Computed values

## herderite (CaBe(PO$_{4}$)F)
r²SCAN results
C$_{44}$: 75.5 GPa
C$_{55}$: 49.0 GPa
C$_{66}$: 44.2 GPa
C$_{15}$: -10.4 GPa
C$_{25}$: -2.0 GPa
C$_{35}$: -5.0 GPa

## monoclinic RbEu(SO$_{4}$)$_{2}$ [C2/c]
r²SCAN results
C$_{46}$: -7.0 GPa

## triclinic BiCuW$_{2}$O$_{8}$ [P$\bar{1}$]
r²SCAN results
C$_{11}$: 162 GPa
C$_{12}$: 86.3 GPa
C$_{13}$: 49.1 GPa
C$_{22}$: 220 GPa
C$_{23}$: 77.5 GPa
C$_{33}$: 110 GPa

## triclinic C$_{16}$H$_{16}$CdN$_{6}$O$_{8}$ [P$\bar{1}$]
r2SCAN+rVV10 results
C$_{11}$: 22.0 GPa
C$_{12}$: 16.4 GPa
C$_{13}$: 19.7 GPa
C$_{22}$: 96.8 GPa
C$_{23}$: 33.3 GPa
C$_{33}$: 44.0 GPa

## tetragonal ordered Hf$_{0.5}$Ti$_{0.5}$NiCuGa [P$\bar{4}$m2]
r²SCAN results
C$_{11}$: 264 GPa
C$_{12}$: 83.6 GPa
C$_{13}$: 149 GPa
C$_{33}$: 198 GPa
C$_{44}$: 90.0 GPa
C$_{66}$: 25.8 GPa

## tetragonal MnRh$_{6}$Ga [P4/mmm]
r²SCAN results
C$_{11}$: 392 GPa
C$_{12}$: 115 GPa
C$_{13}$: 191 GPa
C$_{33}$: 312 GPa
C$_{44}$: 146 GPa
C$_{66}$: 52.2 GPa

## orthorhombic Ca$_{3}$Mg$_{2}$In [Cmmm]
r²SCAN results
C$_{11}$: 63.4 GPa
C$_{12}$: -1.0 GPa
C$_{13}$: 26.0 GPa
C$_{22}$: 63.7 GPa
C$_{23}$: 26.2 GPa
C$_{33}$: 40.7 GPa

## NaHgPO4 [Cmcm]
r²SCAN results
C$_{11}$: 111 GPa
C$_{12}$: 29.8 GPa
C$_{13}$: 44.5 GPa
C$_{22}$: 100 GPa
C$_{23}$: 64.8 GPa
C$_{33}$: 293 GPa

## monoclinic K$_{2}$ZrF$_{6}$ [C2/c]
r²SCAN results
C$_{11}$: 95.6 GPa
C$_{12}$: 27.3 GPa
C$_{13}$: 30.4 GPa
C$_{22}$: 70.4 GPa
C$_{23}$: 31.6 GPa
C$_{33}$: 89.8 GPa

## hexagonal Ti$_{5}$Ga [P$\bar{6}$2m]
r²SCAN results
C$_{11}$: 207 GPa
C$_{12}$: 74.7 GPa
C$_{13}$: 79.3 GPa
C$_{33}$: 218 GPa
C$_{44}$: 67.7 GPa

## orthorhombic Ca$_{3}$Ag$_{2}$Al$_{9}$ [Immm]
r²SCAN results
C$_{44}$: 58.7 GPa
C$_{55}$: 43.3 GPa
C$_{66}$: 64.5 GPa

## tetragonal MgFePd$_{6}$ [P4/mmm]
r²SCAN results
C$_{11}$: 197 GPa
C$_{12}$: 143 GPa
C$_{13}$: 142 GPa
C$_{33}$: 198 GPa
C$_{44}$: 81.7 GPa
C$_{66}$: 79.6 GPa

## V6MnSi [Pm-3]
r²SCAN results
C$_{11}$: 328 GPa
C$_{12}$: 94.3 GPa
C$_{44}$: 99.0 GPa

## orthorhombic AgIO$_{3}$ [Pbca]
r2SCAN+rVV10 results
C$_{11}$: 54.0 GPa
C$_{12}$: 24.3 GPa
C$_{13}$: 34.6 GPa
C$_{22}$: 67.9 GPa
C$_{23}$: 47.9 GPa
C$_{33}$: 80.0 GPa

## orthorhombic SrIrSn$_{2}$ [Cmcm]
r²SCAN results
C$_{11}$: 148 GPa
C$_{12}$: 37.9 GPa
C$_{13}$: 79.7 GPa
C$_{22}$: 77.4 GPa
C$_{23}$: 32.0 GPa
C$_{33}$: 117 GPa

## Hf3Zn2Al4 [C2/m]
r²SCAN results
C$_{11}$: 256 GPa
C$_{12}$: 68.1 GPa
C$_{13}$: 42.4 GPa
C$_{22}$: 240 GPa
C$_{23}$: 70.0 GPa
C$_{33}$: 250 GPa

## monoclinic SrLa$_{2}$YSe$_{4}$ [P2/m]
r2SCAN+rVV10 results
C$_{11}$: 119 GPa
C$_{12}$: 35.4 GPa
C$_{13}$: 55.0 GPa
C$_{22}$: 118 GPa
C$_{23}$: 56.3 GPa
C$_{33}$: 99.4 GPa

## orthorhombic Li$_{4}$GeO$_{4}$ [Cmcm]
r²SCAN results
C$_{44}$: 58.6 GPa
C$_{55}$: 50.7 GPa
C$_{66}$: 47.2 GPa

## tetragonal Ni$_{5}$PdSbTe$_{2}$ [I4mm]
r²SCAN results
C$_{11}$: 168 GPa
C$_{12}$: 60.1 GPa
C$_{13}$: 95.8 GPa
C$_{33}$: 152 GPa
C$_{44}$: 37.0 GPa
C$_{66}$: 25.2 GPa

## La5NiGe2 [Pbam]
r²SCAN results
C$_{11}$: 67.8 GPa
C$_{12}$: 32.0 GPa
C$_{13}$: 47.4 GPa
C$_{22}$: 83.2 GPa
C$_{23}$: 37.8 GPa
C$_{33}$: 105 GPa

## trigonal YBiO$_{2}$S [P3m1]
r²SCAN results
C$_{11}$: 174 GPa
C$_{12}$: 82.8 GPa
C$_{13}$: 81.4 GPa
C$_{33}$: 190 GPa
C$_{44}$: 66.9 GPa
C$_{14}$: -1.6 GPa

## orthorhombic WMo$_{2}$Fe [Cmmm]
r²SCAN results
C$_{11}$: 435 GPa
C$_{12}$: 167 GPa
C$_{13}$: 170 GPa
C$_{22}$: 398 GPa
C$_{23}$: 170 GPa
C$_{33}$: 369 GPa

## BaSr2Ag4 [Immm]
r²SCAN results
C$_{44}$: 18.1 GPa
C$_{55}$: 15.0 GPa
C$_{66}$: 19.2 GPa

## hexagonal YCuGa [P$\bar{6}$m2]
r²SCAN results
C$_{11}$: 183 GPa
C$_{12}$: 60.4 GPa
C$_{13}$: 54.9 GPa
C$_{33}$: 109 GPa
C$_{44}$: 51.7 GPa

## orthorhombic Sr$_{2}$Al$_{3}$Ge [Pmm2]
r²SCAN results
C$_{11}$: 122 GPa
C$_{12}$: 13.3 GPa
C$_{13}$: 33.6 GPa
C$_{22}$: 74.7 GPa
C$_{23}$: 12.7 GPa
C$_{33}$: 131 GPa

## AgAlGe2O6 [C2/c]
r²SCAN results
C$_{11}$: 65.3 GPa
C$_{12}$: 29.2 GPa
C$_{13}$: 38.8 GPa
C$_{22}$: 81.9 GPa
C$_{23}$: 80.0 GPa
C$_{33}$: 155 GPa

## PtRuO4 [I41md]
r²SCAN results
C$_{11}$: 508 GPa
C$_{12}$: 42.1 GPa
C$_{13}$: 190 GPa
C$_{33}$: 580 GPa
C$_{44}$: 110 GPa
C$_{66}$: 20.5 GPa

## hexagonal Cr$_{4}$ZnGaN$_{2}$ [P$\bar{6}$m2]
r²SCAN results
C$_{11}$: 269 GPa
C$_{12}$: 62.4 GPa
C$_{13}$: 80.0 GPa
C$_{33}$: 296 GPa
C$_{44}$: 114 GPa

## tetragonal Sc$_{3}$ZrCu$_{2}$ [P4/mmm]
r²SCAN results
C$_{11}$: 138 GPa
C$_{12}$: 55.0 GPa
C$_{13}$: 59.9 GPa
C$_{33}$: 123 GPa
C$_{44}$: 49.9 GPa
C$_{66}$: 39.2 GPa

## monoclinic LaY$_{4}$Se$_{5}$ [C2/m]
r²SCAN results
C$_{11}$: 108 GPa
C$_{12}$: 79.7 GPa
C$_{13}$: 55.1 GPa
C$_{22}$: 126 GPa
C$_{23}$: 36.5 GPa
C$_{33}$: 151 GPa

## Sc6PdP2Se3 [C2/m]
r²SCAN results
C$_{11}$: 177 GPa
C$_{12}$: 39.3 GPa
C$_{13}$: 49.2 GPa
C$_{22}$: 160 GPa
C$_{23}$: 75.5 GPa
C$_{33}$: 147 GPa

## orthorhombic ZnGeO$_{3}$ [Amm2]
r²SCAN results
C$_{11}$: 280 GPa
C$_{12}$: 74.0 GPa
C$_{13}$: 66.6 GPa
C$_{22}$: 258 GPa
C$_{23}$: 65.2 GPa
C$_{33}$: 93.5 GPa